{"formula": "CaNiN", "sg": "P4_2/mmc, no. 131", "case": "double counting: fixed, bands: pbesol, kelvin: 600", "xc": "PBEsol+DMFT at 600 K with no U on the anions and a fixed double counting", "magnetic-ion PDOS normalized to the total DOS at the poorer DMFT gap edge (0 when the gap is absent or determined by a wide band) [%]": 0.00}
{"formula": "Pb2InTe2Br", "sg": "Cmcm", "xc": "r2SCAN+rVV10", "B0 [GPa]": 25}